Computed values

Bi1 Ge1 Sb1 Te4 (space group #160) / r²SCAN+rVV10 / unit cell volume (hexagonal axes) 668.4 Å³ / number of formula units Z 3
Sr2GeO4 (space group Fddd) / DFT-r2SCAN / unit cell volume 897.8 Å³ / number of formula units Z 8
Cd1 O6 Pb2 Se1 (space group #225) / DFT-PBEsol / unit cell volume (Z = 4) 514.7 Å³
As2 Nb1 Ta1 (space group #44) / PET-MAD-S 1.6 (machine-learned potential) / unit cell volume 139.7 Å³ / number of formula units Z 2
C3 Ge3 Si2 (space group #8) / rev-vdW-DF2 / unit cell volume (16 atoms) 223.7 Å³ / volume per atom 13.98 Å³
Hf2 Os10 Sc5 Ta3 (space group #139) / DFT-r2SCAN / unit cell volume 652.8 Å³ / number of atoms in the cell 40
hexagonal WC / DFT-HSE06 / unit cell volume 20.57 Å³ / number of atoms in the cell 2
Hf1 S1 Te1 (space group #187) / PBE+D3(BJ) / unit cell volume (6 atoms) 147.1 Å³ / volume per atom 24.52 Å³
Ta3Mo3C (space group P21/m) / DFT-r2SCAN / unit cell volume (70 atoms) 1066 Å³
Cu2 Pt3 (space group #166) / PET-OMAD-S (machine-learned potential) / unit cell volume (hexagonal axes) 205.7 Å³ / number of atoms in the cell 15
O8 Ti1 Zr3 (space group #121) / DFT-PBE / unit cell volume 273.1 Å³ / number of formula units Z 2
YGa2AlN4 (space group P-42m) / PET-MAD-S 1.6 (machine-learned potential) / unit cell volume (Z = 1) 101.3 Å³
Mg4Co (space group I4/m) / DFT-HSE06 / unit cell volume 184.2 Å³ / number of atoms in the cell 10
HfNiGe (space group F-43m) / DFT-PBEsol / unit cell volume 193.4 Å³ / number of atoms in the cell 12
Ba1 Ge2 P2 (space group #166) / DFT-r2SCAN / unit cell volume (hexagonal axes) 355.1 Å³ / number of atoms in the cell 15
Ca7 O1 Si3 (space group #63) / DFT-r2SCAN / unit cell volume 1142 Å³ / number of formula units Z 4
Co4 Ni1 Pt3 (space group #71) / DFT-r2SCAN / unit cell volume (Z = 2) 202.8 Å³
SrLi2Ga (space group R-3m) / PET-OMat-S (machine-learned potential) / unit cell volume (hexagonal axes, Z = 3) 295.7 Å³
Ga3 La2 Pd1 Rh2 (space group #38) / DFT-r2SCAN / unit cell volume (Z = 2) 328.8 Å³ / volume per atom 20.55 Å³
Sb3 Sr1 (space group #12) / DFT-r2SCAN / unit cell volume (Z = 4) 547.5 Å³ / volume per atom 34.22 Å³
Bi2 Se1 Te1 (space group #156) / PET-OMat-S+D3(BJ) (machine-learned potential) / unit cell volume 377.9 Å³ / number of formula units Z 3 / volume per atom 31.49 Å³
Hf2TiN3 (space group Immm) / SG4 / unit cell volume (Z = 2) 128.8 Å³
Ba2BiPbO6 (space group C2/m) / revPBE / unit cell volume 342.2 Å³ / number of atoms in the cell 20
Ba2 Ni1 O6 Ti1 (space group #164) / r²SCAN+rVV10 / unit cell volume 137.0 Å³ / number of atoms in the cell 10